According to PET-OMAD-S (machine-learned potential), BaPt2CuAgAu [Pma2] (2 + 2 superlattice) has a formation energy of -0.3 eV per atom.

According to PET-OMat-S (machine-learned potential), Al$_{4}$SiGeS$_{10}$ [P1] (remark: without LO-TO splitting) has a highest optical phonon frequency at Γ of 574 cm-1.

According to PBEsol, La$_{3}$Hg$_{2}$Sn$_{4}$ [C2/m] has a Debye temperature from elastic constants of 201.9 K.

According to r2SCAN+U+rVV10, Mn3GeBr8 [R-3m] has a ⟨μ$_{spin}$(Mn)⟩ including induced moments of 5 Bohr magnetons.

According to r2SCAN+rVV10, EuIF [P4/nmm] has a formation energy of -3.1 eV per atom.

According to r²SCAN, HfNiRuGa [F-43m] has a volume-specific absorption cross-section σ$_{abs}$/V of a small sphere in H₂O (400–700 nm) of 11 μm²/μm³ and a volume-specific absorption cross-section σ$_{abs}$/V of a small sphere in H₂O (700–1350 nm) of 6.5 μm²/μm³.

According to HSE03, NiSn$_{4}$(100) surface [P4/nbm] (12.5 Å thick) has a DOS within ~0.2 eV of E$_{F}$ of 0.453 states/eV per atom.

At the vdW-DF-C09 level, Cu3O [P-31m] (at 12 GPa) shows a DOS within ~0.2 eV of E$_{F}$ of 0.217 states/eV per atom.

According to MACE-MPA-0 (machine-learned potential), MnFe2PdPt2 [P4mm] (remark: not the ground state) has a Hill shear modulus of 72.22 GPa, a Young's modulus E in the Hill approximation of 191.1 GPa, a C$_{11}$ of 282.7 GPa, a C$_{12}$ of 97.68 GPa, a C$_{13}$ of 158.6 GPa and a C$_{33}$ of 225.8 GPa.

According to r²SCAN, NaPuW$_{2}$O$_{8}$ [I-4] has an electron band mass of 21.00 mₑ.

According to r²SCAN, Hf$_{5}$TaRh$_{4}$ [P4/mmm] has a D(E$_{F}$) of 0.66 per eV per atom.

At the r²SCAN level, ErCd$_{2}$ [P6/mmm] (remark: metallic, and in good metals electrons carry most of the heat) shows a B/G of 1.80, a longitudinal sound velocity v$_{L}$ of 3.49 km s⁻¹, a transverse sound velocity of 1.97 km s⁻¹, an average speed of sound of 2.19 km s⁻¹, a Debye temperature of 228 K and a minimum lattice thermal conductivity of 0.50 W/(m K).